orthorhombic phosphorus trifluoride (PF$_3$) (No. 40); rev-vdW-DF2 (remark: doubtful: two programs disagree under rev-vdW-DF2); conventional cell volume 270.9 Å³; number of atoms in the cell 16; volume per atom 16.93 Å³
rhombohedral manganese silicide (Mn$_8$Si) (No. 148); r²SCAN; conventional cell volume (hexagonal axes) 775.4 Å³; number of formula units Z 6; volume per atom 14.36 Å³
orthorhombic dicalcium aluminate (Ca$_2$Al$_2$O$_5$) (No. 55); r²SCAN; unit cell volume (18 atoms) 195.8 Å³; volume per atom 10.88 Å³
Mg2CdO3 (P21/m); r²SCAN; unit cell volume 127.3 Å³; number of atoms in the cell 12
tetragonal Ba$_2$SeO (No. 123); PBE; volume of the conventional unit cell 121.8 Å³; number of formula units Z 1
rhombohedral Li$_3$Al$_2$ intermetallic (No. 166); r²SCAN; unit cell volume (hexagonal axes, 15 atoms) 240.9 Å³
cubic strontium aluminum niobate (Sr$_2$AlNbO$_6$) (No. 225); r2SCAN+rVV10; unit cell volume (40 atoms) 468.8 Å³
VSbP (Pmn21); r2SCAN+rVV10; unit cell volume (6 atoms) 118.9 Å³